First-principles data

When holes in RhBi2 (P21/c) is calculated with r2SCAN with spin–orbit coupling (remark: The undoped crystal's own electrons and holes change the coefficient by 10 μV/K or more up to 10²⁰ per cm³ at 300 K, up to 10²¹ at 600 K and up to 10²¹ at 900 K, and the second set's often at heavier doping and lower temperature too. Those values, of which some even have their sign reversed, hang on the overlap, and on giving electrons and holes the same relaxation time. HSE06 gives these bands no gap), the Seebeck coefficient (1e+18 cm⁻³ doping, 600 K) is 0 uV/K, the Seebeck coefficient (1e+19 cm⁻³ doping, 600 K) is 3 uV/K, the Seebeck coefficient (1e+20 cm⁻³ doping, 600 K) is 23 uV/K and the Seebeck coefficient (1e+21 cm⁻³ doping, 600 K) is 80 uV/K.
We ran r2SCAN+rVV10 on the (10-11) surface of Sr3Te2Se (P-3m1, no. 164) (a half-occupied layer of Sr termination above Te, Sr and Se) and found that its calculated surface bandgap Eg is 1.95 eV.
When ZrIrCoAl (F-43m, no. 216) (+1.2% equibiaxial strain in (001)) is calculated with WC, the calculated electronic band gap is 0.00 eV.
We ran mBJ on KTlO2 (P-3m1) and found that its direction-averaged hole mass mh (harmonic mean) is 1.490 m₀.
When K3ZnH5 (I4/mcm, no. 140) is calculated with r2SCAN, the average Bader volume of K is 22.0 Å^3, the average Bader volume of Zn is 17.3 Å^3 and the average Bader volume of H is 14.3 Å^3.
We ran r2SCAN+rVV10 on a Pd3Te2(110)/AgCd2GaS4(010) stack (remark: this method failed a lab check: work of separation) and found that its work of separation per unit area is 0.976 J/m2.
We ran r2SCAN on Bi2TeO6 (P21/c) (at 600 K) and found that its 50% quantile of the κL-weighted phonon frequency distribution is 36 cm^-1 and its 90% quantile of the κL-weighted phonon frequency distribution is 194 cm^-1.
We ran r2SCAN on YAgOTe (R-3m, no. 166) and found that its lowest zone-center optical phonon frequency (negative if imaginary) is 72.19 cm^-1.
When C10H10O4 (P2_1/c, no. 14) is calculated with r2SCAN with spin–orbit coupling, the valence-band spin-splitting energy is 0.00 meV, the VB spin-splitting coefficient α is 0.00 eV Å, the conduction-electron spin splitting is 0.00 meV and the k-linear conduction-band spin-splitting coefficient is 0.00 eV Å.
When ZnAl4Si (I4_1/amd, no. 141) is calculated with r2SCAN, the near-Fermi-level density of states (DOS, window half-width ≈ 0.4 eV) is 0.359 states/eV per atom.
We ran PBEsol on Cd3HgZn2Te3Se3 (Cm) and found that its ΔHf is -0.42 eV per atom.
We ran r2SCAN on cuprostibite (Cu2Sb) and found that its C11 is 153 GPa, its C12 is 60.2 GPa, its C13 is 81.6 GPa, its C33 is 177 GPa, its C44 is 43.8 GPa and its C66 is 30.1 GPa.
We ran r2SCAN+U on Rb2KWF6 (Fm-3m, no. 225) and found that its magnetic moment is 0.30 μB/atom.
When the (010) surface of In2GaP2Sb (Cm, no. 8) (slab thickness = 6.3 Å) is calculated with SCAN+rVV10, the valence band maximum below the vacuum level is 5.15 eV.
When Co4Al3Ge (P4/mmm) is calculated with MACE-MPA-0 (machine-learned potential), the ΔHf is -0.48 eV per atom.
When CsAuMnTe2 (Cmme, no. 67) (in the unit cell of CsAuHgTe2) is calculated with PBEsol, the max. atomic spin moment ms is 4.354 μB.
We ran r2SCAN on B at an interstitial site (B_i) in gadolinium gallium garnet (Gd3Ga5O12) and found that its relaxation volume of one B interstitial is 22.5 Å^3 and its Δμ_tot of the cell upon incorporation of a single B atom is 0.01 μB.
We ran r2SCAN on Y3Ni2Sn4 (C2/m, no. 12) and found that its average interband ε₂ between 800 and 2500 nm is 26.
We ran r2SCAN with HSE06 band edges on a Fe dopant on a Cu site (Fe_Cu) in Cu2CdGeSeS3 (Cm, no. 8) (remark: further charges may be stable) and found that its no-phonon line energy for hole trapping by the defect in charge state 0 is 1.10 eV, its reorganization energy for hole capture by the q = 0 defect is 0.10 eV, its emission maximum assuming radiative hole capture by a center of charge 0 is 1.00 eV and its luminescence band width at room temperature for capture of a hole by the defect with charge 0 is 0.17 eV.
When Cr2SiO4 (Fddd, no. 70) is calculated with PBE+U (remark: in its own antiferromagnetic order), the magnetic moment is 0.00 μB/atom.
When amorphous Si–N–H (50 at.% Si, 38 at.% N and 12 at.% H, 2.346 g/cc) is calculated with r2SCAN with HSE06's shift (remark: a learned potential made the glass; this method failed a lab check: refractive index), the real part of the refractive index at 633 nm is 2.587.
When Sc2Cu4As5 (I4/mmm, no. 139) is calculated with r2SCAN, the ε1 at 633 nm is -3.0 and the imaginary dielectric function ε2(633 nm) is 17.
When RuIn3 (P4_2/mnm, no. 136) is calculated with r2SCAN with spin–orbit coupling (remark: The undoped crystal's own electrons and holes change the coefficient by 10 μV/K or more up to 10¹⁹ per cm³ at 600 K and up to 10²⁰ at 900 K, and the second set's often at heavier doping and lower temperature too. Those values hang on the gap, and on giving electrons and holes the same relaxation time. HSE06 gives these bands a gap of 0.56 eV), the undoped thermopower S at room temperature with relaxation time inversely proportional to the DOS is 478 uV/K, the undoped thermopower S at 600 K with relaxation time inversely proportional to the DOS is 311 uV/K and the undoped thermopower S at 900 K with relaxation time inversely proportional to the DOS is 213 uV/K.
We ran r2SCAN+rVV10 shifted to the HSE06 gap on TlBeGaCl4 (P21/m) and found that its absorption threshold for vertical transitions at α = 1 μm⁻¹ is 4.09 eV, its calculated E_onset − Eg is 0.18 eV, its absorption threshold for vertical transitions at α = 10 μm⁻¹ is 4.71 eV, its direct absorption coefficient at 589 nm is 0.00 per μm and its ideal solar conversion efficiency of a 0.5 micron thick PV cell without phonon-assisted absorption is 0.0 %.